First-principles data

When the Co3Ta (0001) surface [P6_3/mmc] (t_film = 8.2 Å) is calculated with HSE03 (remark: doubtful: it includes the strain energy of another functional's geometry), the E_surf is 0.98 J/m².